We ran GGA-PBE on MgTiN2 in P2/c and found that its density is 4.17 g/cm³ and its cohesive energy is 5.64 eV/atom.
We ran r²SCAN on MgAl2Te4 in I-4, No. 82 and found that its density is 4.24 g/cm³ and its cohesive energy is 3.28 eV/atom.
When Rb2KRhF6 in Fm-3m, No. 225 is calculated with GGA-PBE, the density is 3.81 g/cm³, the energy above competing phases is -30 meV/atom and the cohesive energy is 3.88 eV/atom. Experimentally, it has a density of 4.01 g/cm³ (elpasolite, powder).
We ran r²SCAN on ScCo3B2 in P6/mmm, No. 191 (non-spin-polarized) and found that its density is 6.72 g/cm³, its cohesive energy is 5.55 eV/atom and its states at Fermi level is 0.513 per eV per atom.
We ran r²SCAN on Na2EuTa2O7 in I4/mmm, No. 139 and found that its density is 7.09 g/cm³, its energy above competing phases is 13 meV/atom, its cohesive energy is 6.29 eV/atom and its states at Fermi level is 0.23 per eV per atom.
When Ti2NiIr in Fm-3m is calculated with r²SCAN, the density is 10.15 g/cm³, the cohesive energy is 5.96 eV/atom and the states at Fermi level is 0.87 per eV per atom.
We ran r2SCAN+rVV10 on NIO3 in Pnma, No. 62 and found that its density is 3.64 g/cm³, its energy above competing phases is 73 meV/atom and its cohesive energy is 3.13 eV/atom.
When LiNiSb in P-43m is calculated with r²SCAN, the density is 6.06 g/cm³, the cohesive energy is 3.33 eV/atom and the states at Fermi level is 0.521 per eV per atom.
We ran r2SCAN+U on CuCoF6 in P2_1/c, No. 14 and found that its density is 4.27 g/cm³ and its energy above competing phases is -10 meV/atom.
We ran r²SCAN on LaNiZn4 in P-6m2, No. 187 and found that its density is 7.50 g/cm³, its cohesive energy is 2.76 eV/atom and its states at Fermi level is 0.54 per eV per atom.
We ran r²SCAN on Cs2P4O11 in C2 and found that its density is 3.12 g/cm³, its energy above competing phases is -11 meV/atom and its cohesive energy is 5.04 eV/atom.
When RbNi2O4 in P2_1/m, No. 11 is calculated with r²SCAN, the density is 4.82 g/cm³, the energy above competing phases is -25 meV/atom and the cohesive energy is 4.32 eV/atom.
We ran GGA-PBE on Mo5B2P in I4/mcm, No. 140 and found that its density is 8.85 g/cm³, its energy above competing phases is 6 meV/atom, its cohesive energy is 6.37 eV/atom and its states at Fermi level is 0.66 per eV per atom.
When Sr2CoTcO5 in Pnma is calculated with r2SCAN+U, the density is 5.52 g/cm³ and the energy above competing phases is 55 meV/atom.
We ran r2SCAN+rVV10 on Cu3Mo2Cl9 in P1, No. 1 and found that its density is 3.94 g/cm³, its energy above competing phases is 21 meV/atom and its cohesive energy is 3.56 eV/atom.
We ran GGA-PBE on chromium disulfide in P2/c, No. 13 and found that its density is 3.16 g/cm³, its energy above competing phases is 107 meV/atom and its cohesive energy is 3.99 eV/atom.
We ran r²SCAN on Li3Lu3SnGe2 in P-62m and found that its density is 7.53 g/cm³, its energy above competing phases is -13 meV/atom, its cohesive energy is 3.94 eV/atom and its states at Fermi level is 0.09 per eV per atom.
When Co2H in Pnnm is calculated with r²SCAN, the density is 8.49 g/cm³, the cohesive energy is 3.86 eV/atom and the states at Fermi level is 0.514 per eV per atom.
When dicesium cadmium tetrabromide in Pnma, No. 62 is calculated with r2SCAN+rVV10, the density is 4.21 g/cm³, the energy above competing phases is 23 meV/atom and the cohesive energy is 2.89 eV/atom.
When Ta3GeC in Pnma, No. 62 is calculated with r²SCAN, the density is 14.25 g/cm³, the energy above competing phases is 76 meV/atom, the cohesive energy is 7.57 eV/atom and the states at Fermi level is 0.35 per eV per atom.
When Tl2Ni2VS4 in C222, No. 21 is calculated with GGA-PBEsol, the density is 6.63 g/cm³ and the states at Fermi level is 0.75 per eV per atom.
We ran r2SCAN+rVV10 on Pb2(CO3)I2 in P2_1/c, No. 14 and found that its density is 6.87 g/cm³, its energy above competing phases is 5 meV/atom and its cohesive energy is 4.40 eV/atom.
When HfAuGa in P-6m2, No. 187 is calculated with r²SCAN, the density is 13.60 g/cm³, the cohesive energy is 4.78 eV/atom and the states at Fermi level is 0.29 per eV per atom.
When Na2FeO3 in Cmc2_1, No. 36 is calculated with r2SCAN+U, the density is 3.41 g/cm³.